DFT results

| Compound | Space group | Theory | Magnetisation [T] |
|---|---|---|---|
| NaInWF₆ | P3̄1c | r²SCAN+U | 0.14 |